Crystal	Symmetry	Case	Method	Remark	Hole mass (harmonic mean over directions) [m_e]
Sc2Ga2InN5	Immm	-	DFT-PBEsol	doubtful	0.475
SbCl5	No. 194	at 1.5 GPa	PBEsol+D3(BJ)	doubtful	3.500